DFT results

Within DFT (r2SCAN), rocksalt sodium bromide (Fm-3m) is found to have a volume of the conventional unit cell of 211.0 Å³ and a number of atoms in the cell of 8.
In2NiO5 (P-1) was studied in r²SCAN+U, where its cell volume V (Z = 8) equals 764.8 Å³ and its volume per atom equals 11.95 Å³.
Within DFT (PBEsol), NbSb4 (C2/c) is found to have a volume of the conventional unit cell of 547.1 Å³, a number of atoms in the cell of 20 and a volume per atom of 27.36 Å³.
Within DFT (r2SCAN), Th5NiO8 (P-3m1) is found to have a volume of the unit cell of 225.1 Å³ and a number of formula units Z of 1.
Ba2PdWO6 (Fm-3m) was studied in MACE-MPA-0 (machine-learned potential), where its unit cell volume equals 592.5 Å³ and its number of formula units Z equals 4.
Re8WC (R3m) was studied in DFT (r2SCAN), where its unit cell volume (hexagonal axes, 30 atoms) equals 417.3 Å³.
GaHf2C (P63/mmc) was studied in DFT (PBEsol), where its volume of the unit cell equals 127.3 Å³ and its number of formula units Z equals 2.
BiIn4Sb3S12 (Pm) was studied in DFT (r2SCAN), where its cell volume V (20 atoms) equals 491.0 Å³ and its volume per atom equals 24.55 Å³.
Bi2PdHfSe6 (C2/m) was studied in r²SCAN+rVV10, where its unit cell volume (20 atoms) equals 543.2 Å³.
rock-salt SnSe (Fm-3m) was studied in DFT (PBE), where its unit cell volume (8 atoms) equals 221.6 Å³.
CsSbN (C2/m) was studied in DFT (LDA), where its conventional cell volume equals 387.0 Å³ and its number of formula units Z equals 4.
Al3Pt2 (P-3m1) was studied in EAM (force field), where its volume of the conventional unit cell equals 82.01 Å³ and its number of atoms in the cell equals 5.